formula  symmetry  theory  result
Au3Ti4  I4/mmm  MACE-MPA-0 (machine-learned potential)  unit cell volume (14 atoms) 237.5 Å³
Al5YN6  R32  LDA  conventional cell volume (hexagonal axes, 36 atoms) 385.5 Å³